Simulation summary

We ran the study of a defect in HSE06 (with r2SCAN+rVV10's lattice and size correction) on a molybdenum substitutional on tin in ordered CdSn0.5Si0.5As2 (space group I-4, No. 82) and found that its HSE06 donor charge transition level below the conduction band minimum is 0.64 eV and its HSE06 energy separation between the deepest defect level and the nearest band edge is 0.28 eV.

We ran the study of a defect in HSE06 (with r2SCAN+rVV10's lattice and size correction) on a chromium substitutional on indium in CdInPS (space group R3m, No. 160) and found that its HSE06 donor charge transition level below the conduction band minimum is 1.13 eV, its HSE06 defect acceptor level above the VBM is 1.08 eV and its HSE06 energy separation between the deepest defect level and the nearest band edge is 0.49 eV.